We ran hybrid DFT (HSE06) on Y incorporated on the Al sublattice complexed with Ti incorporated on the Al sublattice in corundum (alumina) and found that its binding energy (energy released on pairing) for Fermi level at the valence band maximum is -0.09 eV, its binding energy (energy released on pairing) for Fermi level in the middle of the gap is 0.19 eV, its binding energy (energy released on pairing) for Fermi level at the conduction band minimum is 0.41 eV and its binding energy (energy released on pairing) for neutral pair from neutral constituents is 0.08 eV.

When a H interstitial defect complexed with Y incorporated on the Hf sublattice in o-hafnium oxide (Pca21, No. 29) is calculated with hybrid DFT (HSE06) (remark: the host may rearrange around Y_Hf(+1)), the binding energy (energy released on pairing) for Fermi level at the host's own trapped hole's level is -0.02 eV.